Computed values

## Ca4PBr5 (#12)
r²SCAN+rVV10 results
unit cell volume: 597.4 Å³
number of atoms in the cell: 20

## AlMoW2 (#40)
hybrid DFT (HSE06) results
unit cell volume (16 atoms): 242.2 Å³
volume per atom: 15.14 Å³

## ZrNbTa2SiGe (Imm2)
MACE-MPA-0 (machine-learned potential) results
unit cell volume: 426.8 Å³
number of formula units Z: 4

## InGa5S8 (P2/m)
rev-vdW-DF2 results
unit cell volume: 270.5 Å³
number of atoms in the cell: 14

## K2ZnSiO4 (Pca21)
hybrid DFT (HSE06) results
unit cell volume: 931.8 Å³
number of formula units Z: 8

## RhPtSb (F-43m)
DFT (r2SCAN) results
unit cell volume: 223.7 Å³
number of formula units Z: 4

## Rh2FeMn (#123)
DFT (r2SCAN) results
unit cell volume (Z = 1): 55.24 Å³
volume per atom: 13.81 Å³

## Bi3Ba4 (#220)
r²SCAN+rVV10 results
unit cell volume: 1191 Å³
number of formula units Z: 4

## Mg2SiS4 (#121)
hybrid DFT (HSE06) results
unit cell volume (14 atoms): 329.0 Å³

## SnAg4 (#166)
hybrid DFT (HSE06) results
unit cell volume (hexagonal axes, Z = 3): 292.2 Å³

## LiTi2As3O12 (#167)
DFT (r2SCAN) results
unit cell volume (hexagonal axes): 1446 Å³
number of atoms in the cell: 108
volume per atom: 13.39 Å³

## CrW3O12 (#47)
DFT (PBE) results
unit cell volume: 217.2 Å³
number of formula units Z: 1
volume per atom: 13.58 Å³

## Ta2Th2O9 (#20)
DFT (r2SCAN) results
unit cell volume (104 atoms): 1342 Å³
volume per atom: 12.90 Å³

## AlGaNAs (#156)
DFT (PBE) results
unit cell volume: 66.34 Å³
number of formula units Z: 1

## Ta5Tc3 (P4/mmm)
DFT (r2SCAN) results
unit cell volume (Z = 1): 131.7 Å³

## Cs3BrCl2 (#164)
PET-OMAD-S (machine-learned potential) results
unit cell volume (Z = 1): 210.8 Å³

## Ta2O5 (C2/m)
SevenNet-l3i5 (machine-learned potential) results
unit cell volume (Z = 2): 192.5 Å³
volume per atom: 13.75 Å³

## Rh3Mo2VTi2C4 (#194)
DFT (r2SCAN) results
unit cell volume (Z = 2): 274.8 Å³

## CuAu4 (#139)
EAM (force field) results
unit cell volume: 156.9 Å³
number of formula units Z: 2

## Sn2Ir2Ba (#139)
hybrid DFT (HSE06) results
unit cell volume (10 atoms): 237.5 Å³

## CdIn2S4 (Fd-3m)
r²SCAN+rVV10 results
unit cell volume (56 atoms): 1285 Å³

## ordered Si0.5Ge0.5 (#40)
GFN1-xTB (tight binding) results
unit cell volume (16 atoms): 369.7 Å³
volume per atom: 23.10 Å³

## CdZnS2 (P-4m2)
Stillinger-Weber (force field) results
unit cell volume: 88.62 Å³
number of atoms in the cell: 4

## TiCa6O8 (#225)
DFT (PBEsol) results
unit cell volume (Z = 4): 825.2 Å³
volume per atom: 13.75 Å³

## SnHgCs2 (#194)
DFT (r2SCAN) results
unit cell volume (Z = 2): 363.0 Å³
volume per atom: 45.37 Å³

## ordered Ba2BiCd0.5Zn0.5O6 (#166)
r²SCAN+rVV10 results
unit cell volume (hexagonal axes, 60 atoms): 877.2 Å³

## GdK3F6 (#14)
vdW-DF3-opt2 results
unit cell volume: 375.2 Å³
number of formula units Z: 2

## Al3ScC3 (#194)
DFT (r2SCAN) results
unit cell volume (Z = 2): 162.1 Å³
volume per atom: 11.58 Å³

## TiO2 (P3121)
rSCAN results
unit cell volume: 177.5 Å³
number of atoms in the cell: 9

## TaNS (#12)
hybrid DFT (HSE06) results
unit cell volume: 485.2 Å³
number of atoms in the cell: 24
volume per atom: 20.22 Å³

## Zn6Mg2Ba (#71)
DFT (r2SCAN) results
unit cell volume (Z = 2): 384.3 Å³

## ordered Sc0.5In0.5N (#156)
PET-OMAD-S (machine-learned potential) results
unit cell volume: 59.07 Å³
number of atoms in the cell: 4